Computed values

When monoclinic erbium orthotantalate [P2/c, No. 13] is calculated with r2SCAN, the compression modulus is 163 GPa.
When rhombohedral CdInPS [R3m, No. 160] is calculated with r2SCAN+rVV10, the compression modulus is 66 GPa.
When Ru2CoPt4Ti [P4/mmm] is calculated with PBEsol (remark: not the ground state), the compression modulus is 276 GPa.
We ran r2SCAN on hexagonal Cu<sub>6</sub>AuGe (copper gold germanide) [P-6m2, No. 187] and found that its compression modulus is 152 GPa.
When monoclinic intermetallic Cu<sub>4</sub>AuAl [C2/m, No. 12] is calculated with r2SCAN, the compression modulus is 155 GPa.
When Mg5Ag3 [I4/mcm] is calculated with r2SCAN, the compression modulus is 60 GPa.
When TiO [P1] is calculated with r2SCAN+U, the compression modulus is 148 GPa.
When SrAg2SnSi [I4mm] is calculated with r2SCAN, the compression modulus is 66 GPa.
When rhombohedral intermetallic MgRuIr<sub>2</sub>Ga<sub>4</sub> [R-3m, No. 166] is calculated with r2SCAN, the compression modulus is 178 GPa.
We ran CHGNet 0.3.0 (machine-learned potential) on rhombohedral AlFeO<sub>3</sub> (aluminum iron oxide) [R3c, No. 161] (remark: not the ground state) and found that its compression modulus is 154 GPa.
We ran PBEsol on Sr2CoRuFe2Si4 [C222] and found that its compression modulus is 85 GPa.
We ran r2SCAN+D3(BJ) on monoclinic TaF<sub>3</sub>Br [C2/m, No. 12] and found that its compression modulus is 17 GPa.
We ran r2SCAN on tetragonal intermetallic ScNiCu<sub>2</sub> [I4/mmm, No. 139] and found that its compression modulus is 134 GPa.
We ran r2SCAN+D3(BJ) on VS2 [Pa-3] and found that its compression modulus is 98 GPa.
When Tl2Zr3OF12 [R-3m] is calculated with r2SCAN, the compression modulus is 68 GPa.
When K2La2Se3 [R-3m] is calculated with r2SCAN+rVV10, the compression modulus is 21 GPa.
We ran PET-MAD-S 1.6 (machine-learned potential) on tetragonal CuAl<sub>2</sub>NSe<sub>2</sub> [I-4m2, No. 119] and found that its compression modulus is 103 GPa.
We ran r2SCAN on LiAuS [Fddd] and found that its compression modulus is 43 GPa.
We ran r2SCAN on monoclinic Sr<sub>2</sub>InIrO<sub>6</sub> (strontium indium iridium oxide) [C2/m, No. 12] and found that its compression modulus is 158 GPa.
We ran r2SCAN+rVV10 on cubic zirconium oxide sulfide and found that its compression modulus is 147 GPa.
When Nd3CuSiS7 [P63] is calculated with r2SCAN, the compression modulus is 72 GPa.
We ran r2SCAN on Ca2Pt2GaSn3 [Cm] and found that its compression modulus is 71 GPa.
When Mn3Pd5 [P4/mmm] is calculated with r2SCAN, the compression modulus is 150 GPa.
When Ag4In [C2/m] is calculated with PBEsol, the compression modulus is 108 GPa.